DFT results

Q: What does r2SCAN shifted to the HSE06 gap give for CdScIO6 in P-31c?
A: The refractive index for 589 nm light polarised normal to the c axis is 2.00 and the nc(589 nm) is 1.91.

Task: estimate the r2SCAN+rVV10 shifted to the HSE06 gap result for CaPbCdCl6 in P-31c, no. 163.
Answer: refractive index for 589 nm light polarised normal to the c axis 1.92 and nc(589 nm) 1.90

Task: estimate the r2SCAN shifted to the HSE06 gap result for Li6Sr3Ta2O11 in Pmma.
Answer: n (E ∥ a, λ = 589 nm) 1.88, refractive index n along [010] at λ = 589 nm 1.87 and nc(589 nm) 1.89

Q: What does r2SCAN+U+rVV10 shifted to the HSE06 gap give for TlSrFe2Br8 in P1?
A: The index of refraction at 589 nm along a principal axis tilted 24° from a is 2.01, the principal refractive index at 589 nm (51° from b) is 2.03 and the refractive index n for 589 nm light polarised normal to (001) is 2.13.

Task: estimate the r2SCAN shifted to the HSE06 gap result for SrRhSbO6 in P312, no. 149.
Answer: refractive index for 589 nm light polarised normal to the c axis 0.66 and nc(589 nm) 2.70

Q: What does r2SCAN+rVV10 shifted to the HSE06 gap give for Cs3NaU3Se8 in R-3m, no. 166?
A: The refractive index for 589 nm light polarised normal to the c axis is 2.96 and the nc(589 nm) is 2.15.

Task: estimate the r2SCAN+U shifted to the HSE06 gap result for Zn2V4O9 in P-1, no. 2.
Answer: principal refractive index at 589 nm (17° from b) 1.56, n at 589 nm along the indicatrix axis 28° from the crystallographic c axis 2.11 and index of refraction at 589 nm along a principal axis tilted 28° from a 2.21

Q: What does r2SCAN shifted to the HSE06 gap give for K2CdP2O6 in C2/m?
A: The refractive index at 589 nm nearly parallel to a* is 1.70, the refractive index n along [010] at λ = 589 nm is 1.70 and the n at 589 nm along the indicatrix axis 7° from the crystallographic c axis is 1.72.

Q: What does r2SCAN shifted to the HSE06 gap give for CsTc(O2)2NCl in P212121, no. 19?
A: The n (E ∥ a, λ = 589 nm) is 1.89, the refractive index n along [010] at λ = 589 nm is 1.87 and the nc(589 nm) is 1.87.

Task: estimate the r2SCAN+U shifted to the HSE06 gap result for K2VCl4F2 in C2/m, no. 12.
Answer: index of refraction at 589 nm along a principal axis tilted 48° from a 1.74, n at 589 nm along the indicatrix axis 40° from the crystallographic c axis 1.86 and refractive index n along [010] at λ = 589 nm 1.86

Task: estimate the r2SCAN shifted to the HSE06 gap result for Ag2Zr3OF12 in R-3m, no. 166.
Answer: refractive index for 589 nm light polarised normal to the c axis 1.68 and nc(589 nm) 1.70

Q: What does r2SCAN shifted to the HSE06 gap give for Cs5BiMo4O16 in C2/c, no. 15?
A: The refractive index n along [010] at λ = 589 nm is 1.91, the refractive index at 589 nm nearly parallel to a* is 1.92 and the n at 589 nm along the indicatrix axis 4° from the crystallographic c axis is 1.93.